First-principles data

## amorphous (Al2O3)0.63(MgO)0.319(La2O3)0.05
r²SCAN+rVV10 results
remark: a learned potential made the glass
density d: 3.39 g/cm^3